r2SCAN+rVV10 with HSE06 band edges predicts that a film of SrZnF4 (112) on Cs2S3 (110) has a valence-band edge of SrZnF4 above that of Cs2S3 of -4.68 eV and a conduction-band edge of SrZnF4 above that of Cs2S3 of 0.563 eV.